First-principles data

formula & method & remark & result \\
\hline
Au$_{4}$Al co-doped with Pd (8 of 16 Au sites) and Zn (1 of 4 Al sites) & r²SCAN & - & volume change relative to the constituent elements -2.10 %; energy of formation ΔE$_{f}$ -0.402 eV/atom; E(compound) − E(competing phases) 0.048 eV/atom \\
Ni$_{3}$Sn alloyed with In at 1 of 6 Sn positions & r²SCAN & - & volume change relative to the constituent elements -14.9 %; energy of formation ΔE$_{f}$ -0.144 eV/atom; E(compound) − E(competing phases) 0.013 eV/atom \\
AuSn co-doped with Cu (1 of 10 Au sites) and In (2 of 10 Sn sites) & r²SCAN & - & volume change relative to the constituent elements 1.06 %; energy of formation ΔE$_{f}$ -0.201 eV/atom; E(compound) − E(competing phases) -0.00047 eV/atom \\
CoSn$_{2}$ alloyed with Cu at 3 of 8 Co positions & r²SCAN & - & volume change relative to the constituent elements -13.80 %; energy of formation ΔE$_{f}$ 0.0430 eV/atom; E(compound) − E(competing phases) 0.0610 eV/atom \\
CoSn$_{2}$ alloyed with Pd at 4 of 8 Co positions & r²SCAN & - & volume change relative to the constituent elements -13.47 %; energy of formation ΔE$_{f}$ -0.1801 eV/atom; E(compound) − E(competing phases) 0.0336 eV/atom \\
Pt$_{7}$Zn$_{12}$(s) & r²SCAN & - & volume change relative to the constituent elements -0.80 %; energy of formation ΔE$_{f}$ -992.9 kJ/mol; E(compound) − E(competing phases) -138.7 kJ/mol; Young's modulus of elasticity 156.900 GPa; bulk modulus 160.1 GPa; shear modulus of elasticity 58.7 GPa \\
Ni$_{3}$In$_{7}$(s) & r²SCAN & - & volume change relative to the constituent elements -10.2 %; energy of formation ΔE$_{f}$ -176 kJ/mol; E(compound) − E(competing phases) -15 kJ/mol \\
AuSn$_{2}$(s) & r²SCAN & - & volume change relative to the constituent elements 1.76 %; energy of formation ΔE$_{f}$ -49.5 kJ/mol; E(compound) − E(competing phases) -12.3 kJ/mol; Young's modulus of elasticity 70.4 GPa; bulk modulus 67 GPa; shear modulus of elasticity 27 GPa \\
Cu9Al4 with Zn on 6 of 16 Al sites & r²SCAN & - & volume change relative to the constituent elements -2.80 %; energy of formation ΔE$_{f}$ -0.165 eV/atom; E(compound) − E(competing phases) 0.016 eV/atom \\
Fe3Sn2 with Pt on 3 of 12 Fe sites & r²SCAN & it fails the test of stability & volume change relative to the constituent elements -6.36 %; energy of formation ΔE$_{f}$ -0.113 eV/atom; E(compound) − E(competing phases) 0.12 eV/atom \\
Pd$_{3}$Pb(s) & r²SCAN & - & volume change relative to the constituent elements -11.1 %; energy of formation ΔE$_{f}$ -126.0 kJ/mol; E(compound) − E(competing phases) -48 kJ/mol; Young's modulus of elasticity 131 GPa; bulk modulus 145 GPa; shear modulus of elasticity 48 GPa \\
Ni$_{3}$Ga$_{4}$ co-doped with Cu (5 of 24 Ni sites) and Al (16 of 32 Ga sites) & r²SCAN & - & volume change relative to the constituent elements -9.99 %; energy of formation ΔE$_{f}$ -0.460 eV/atom; E(compound) − E(competing phases) 0.021 eV/atom \\
Au$_{8}$Al$_{3}$ alloyed with Ag at 3 of 32 Au positions & r²SCAN & - & volume change relative to the constituent elements -1.85 %; energy of formation ΔE$_{f}$ -0.271 eV/atom; E(compound) − E(competing phases) -0.0034 eV/atom \\
AuGa$_{2}$ alloyed with Zn at 3 of 14 Ga positions & r²SCAN & - & volume change relative to the constituent elements 3.50 %; energy of formation ΔE$_{f}$ -0.223 eV/atom; E(compound) − E(competing phases) -0.0040 eV/atom \\
Ni$_{3}$Sn$_{2}$ co-doped with Au (4 of 12 Ni sites) and Zn (4 of 8 Sn sites) & r²SCAN & - & volume change relative to the constituent elements -4.63 %; energy of formation ΔE$_{f}$ -0.188 eV/atom; E(compound) − E(competing phases) 0.048 eV/atom \\
Cu6Sn5 with Au on 2 of 12 Cu sites and Al on 2 of 10 Sn sites & r²SCAN & - & volume change relative to the constituent elements -3.39 %; energy of formation ΔE$_{f}$ -0.0892 eV/atom; E(compound) − E(competing phases) 0.050 eV/atom \\